Computed values

formula, symmetry, case, theory, remark, result
Y3Pd4In2, C2/m, -, r2SCAN meta-GGA, -, shear modulus 28.7 GPa; Young's modulus 77.7 GPa; Poisson ratio 0.35; density 7.90 g/cm³; hydrostatic bulk modulus 83.9 GPa; universal anisotropy index 0.69
Hg2PuF8, C2, -, r2SCAN meta-GGA, -, energy of formation -2.62 eV/atom
RbCuPdSe5, P21/m, -, r2SCAN meta-GGA, -, electron density of states mass 2.2 m_e; effective density of conduction states at 300 K 7.9e+19 per cm³; distance to the next conduction band 0.24 eV; hole mass 1.3 m_e; hole density of states mass 2.7 m_e; effective density of valence states at 300 K 1.1e+20 per cm³
Na2BaZnSb2, Pmc21, -, r2SCAN+rVV10, -, mean Bader charge (Na) 0.80 e; mean Bader charge (Ba) 1.24 e; mean Bader charge (Zn) 0.17 e; mean Bader charge (Sb) -1.51 e
CaLaRh4, F-43m, -, r2SCAN meta-GGA, -, energy of formation -0.59 eV/atom
Cd7ZnTe8, F-43m, interstitial Te, r2SCAN+rVV10 with HSE06 band edges, -, unpaired electrons (charge +1) 1; unpaired electrons (charge 0) 0.00
ordered SrSe2.5S0.5, P1, -, HSE06 hybrid DFT, -, computed band gap 1.46 eV
CdMnSnCl6, P-31c, -, r2SCAN+U+rVV10, -, "sizes of spin moments (with spin-orbit coupling, Mn) 4.49 μB"
Co6Pt2FeNi, Amm2, -, EAM (force field), -, lowest optical phonon at the zone centre (negative if imaginary) 40.56 cm⁻¹
C14H16N4S2Si, P-1, -, r2SCAN+rVV10, -, "electrons per atom (filled shells, C 2p) 2.8; band centre from the valence band top (filled shells, C 2p) -5.72 eV; electrons per atom (filled shells, S 3p) 4.4; band centre from the valence band top (filled shells, S 3p) -1.67 eV"
IGZO, R3m, "As_O defect, site 3a at 0 0 0.36", DD-RSH-CAM, further charges may be stable, emission width at 300 K (hole capture at charge -1) 0.54 eV
orthorhombic potassium cyanide(1 0 1) surface, Pmmn, "outermost layer CN, subsurface K, from the bulk band edges", r2SCAN meta-GGA, -, surface electron affinity 0.87 eV
SmAgPb, P63mc, -, r2SCAN meta-GGA, -, interband ε2 (0.5 eV) 3.8; interband ε2 (0.75 eV) 13; interband ε2 (1 eV) 22; interband ε2 (1.25 eV) 19; interband ε2 (1.5 eV) 19; interband ε2 (2 eV) 28
Ga2Sn, Fd-3m, -, r2SCAN meta-GGA, -, nearest neighbours (Ga–Ga) 2.82 Å; nearest neighbours (Ga–Sn) 3.31 Å
Zr8C3N4, C2/m, dilute Sc dopant, r2SCAN meta-GGA, -, heat of solution of Sc -0.67 eV; heat of solution of Sc at saturation 0.35 eV; change of volume by one atom of Sc -1.2 Å³
Cr2CoNi5, I4/mmm, -, PET-OMat-S (machine-learned potential), -, energy of formation 0.02 eV/atom
Fr5AuH4, Immm, -, r2SCAN+rVV10 shifted to the HSE06 gap, -, computed onset above band gap 0.03 eV; onset of direct absorption at 10 per μm 3.04 eV; direct absorption at 589 nm 0.00 per μm; efficiency of an ideal solar cell 0.5 μm thick by direct absorption 16.5 %
Ca2MnTa2O8, C2/c, -, r2SCAN+U, -, energy above hull 78 meV/atom; density 6.33 g/cm³; formation energy with spin-orbit coupling -3.117 eV/atom
YB, Pnma, -, r2SCAN meta-GGA, -, elastic constant (C44) 32.1 GPa; elastic constant (C55) 59.9 GPa; elastic constant (C66) 43.7 GPa
H8Si9C4O15F6, P1, -, r2SCAN meta-GGA, -, energy of formation -2.27 eV/atom
"Pm-3m RbMnF3(100) on F-43m AlAs(100), fit 2", -, -, r2SCAN+rVV10, -, work of separation 1.12 J/m²; shortest distance across 1.78 Å; interface dipole -1.95 eV
HfIrCu, Cmcm, -, DFT-LDA, -, energy of formation -0.64 eV/atom
K2InLiTeSe, I212121, on the lattice of K2NaLiTeSe, r2SCAN meta-GGA, -, density of states within about 0.4 eV of the Fermi level 0.154 states/eV per atom
Ac2MgZrO6, P21/c, -, r2SCAN meta-GGA, -, mean electron mass 2.10 m_e
Ti2FeIr2PdTl2, P-4m2, on the lattice of Ti2FeIr2PdAl2, HSE06 hybrid DFT, -, net moment 0.16 μB/atom
Fe3Ni12Rh, P4/mmm, -, r2SCAN meta-GGA, -, magnetisation 1.28 T; spin polarisation at Fermi level -63 %
Cu2TeCl6, R-3, "freestanding sheet, 1 layer", mBEEF, doubtful: it includes the strain energy of another functional's geometry, energy of formation -0.64 eV/atom
Ba4Pt2Ga3, C2/m, -, r2SCAN meta-GGA, -, interband ε2 (3 eV) 7.2; interband ε2 (5 eV) 4.5
TiMn6Ge6, P6/mmm, -, r2SCAN meta-GGA, -, computed band gap 0.00 eV
NiPdBi2, P-3m1, -, r2SCAN meta-GGA, -, width of hyperbolic range 0.00 eV; mean interband ε2 from 800 to 2500 nm 46
ScTa4B6, Cmmm, -, r2SCAN meta-GGA, -, shear modulus 228 GPa; Young's modulus 537 GPa; Poisson ratio 0.18; density 11.6 g/cm³; hydrostatic bulk modulus 275 GPa; universal anisotropy index 0.10
TaMo2B2(2 0 1) surface, P4/mbm, "outermost layer B, subsurface Mo", r2SCAN meta-GGA, -, tensile surface stress averaged over directions 4.0 N/m